Task: estimate the r²SCAN+rVV10 with HSE06 band edges result for an O dopant on a Sb site in SrZn₂Sb₂ (P3̄m1, trigonal) (in the growth limit that most favours this defect).
Answer: E_f(q = +1, E_F = E_VBM) 2.02 eV, E_f(q = 0, E_F = E_VBM) 1.43 eV and E_f(q = -1, E_F = E_VBM) 1.44 eV

Task: estimate the r²SCAN with HSE06 band edges result for a vacant Al site in BaAl(BO₃)F₂ (P6̄2c, hexagonal) (in the growth limit that most favours this defect).
Answer: E_f(q = -3, E_F = E_VBM) 14.33 eV

Task: estimate the r²SCAN with HSE06 band edges result for a vacant F site in BaAgSF (P4/nmm, tetragonal) (in the growth limit that most favours this defect) (remark: further charges may be stable).
Answer: E_f(q = +1, E_F = E_VBM) -0.07 eV and E_f(q = -1, E_F = E_VBM) 4.87 eV

Task: estimate the r²SCAN+rVV10 with HSE06 band edges result for antisite Mg on the Cd sublattice in ordered Mg₀.₁₂₅Cd₀.₈₇₅Te (F4̄3m, cubic) (24g position, fractional coordinates 0.0, 0.25, 0.25, growth environment where the defect forms most readily).
Answer: E_f(q = 0, E_F = E_VBM) 0.00 eV

Q: What does r²SCAN with HSE06 band edges give for a K dopant on a Ba site in BaV₈O₂₁ (P1̄, triclinic) (in the growth limit that most favours this defect)?
A: The E_f(q = +1, E_F = E_VBM) is 1.58 eV and the E_f(q = -1, E_F = E_VBM) is 2.73 eV.

Q: What does r²SCAN with HSE06 band edges give for a La dopant on a Ca site in CaMg(AsO₄)F (C2/c, monoclinic) (in the growth limit that most favours this defect)?
A: The E_f(q = +1, E_F = E_VBM) is -3.50 eV and the E_f(q = -1, E_F = E_VBM) is 6.78 eV.

Task: estimate the r²SCAN+rVV10 with HSE06 band edges result for interstitial Li in Bi₂S₆O₂₁ (P1̄, triclinic) (in the growth limit that most favours this defect).
Answer: E_f(q = +1, E_F = E_VBM) -2.24 eV and E_f(q = 0, E_F = E_VBM) 2.56 eV

Q: What does r²SCAN with HSE06 band edges give for a F dopant on an O site in brownmillerite Sr₂In₂O₅ (Ima2, orthorhombic) (8c site (0.02, 0.74, 0.24), most favorable growth conditions for this defect)?
A: The E_f(q = +1, E_F = E_VBM) is -1.33 eV and the E_f(q = 0, E_F = E_VBM) is 0.95 eV.